Computed values

## Sm5Ag11In4 (No. 87)
r2SCAN results
rigidity modulus: 17 GPa
modulus of elasticity in tension: 47 GPa

## MgNbNi6 (No. 123)
r2SCAN results
m(Nb): -0.05 Bohr magnetons

## rock-salt sodium fluoride (No. 225)
r2SCAN results
rigidity modulus: 35.5 GPa
modulus of elasticity in tension: 87.5 GPa
Poisson ratio: 0.23
theoretical density: 2.88 g/cm3
B: 54.5 GPa
universal elastic anisotropy index: 0.32
measured: shear modulus = 31.4 GPa, Young's modulus = 79.01 GPa (single crystal), Poisson's ratio = 0.24, density = 2.79 g/cm³ (293 K), bulk modulus = 48 GPa

## ordered Cu4Te0.5S2.5 (No. 216)
r2SCAN results
Re(ε) at 633 nm: 1.8
imaginary part of the dielectric constant at a wavelength of 633 nm: 1.4

## W5Mo4 (No. 139), (100) surface, thickness t = 14.1 Å
r2SCAN results
computed E_g: 0.00 eV

## La4NiPt2 (No. 12)
r2SCAN results
bulk elastic modulus: 49 GPa

## Ba2NdSbO6 (R-3), N on O's site
DD-RSH-CAM results
remark: further charges may be stable; 4f levels left out
(2+/3+) CTL above the VBM: 1.19 eV
(2+/3+) CTL below the CBM: 5.95 eV

## Hf2ZrGa (No. 123)
r2SCAN results
maximum ρλ over the transport axes: 13.5 ×10⁻¹⁶ Ω m²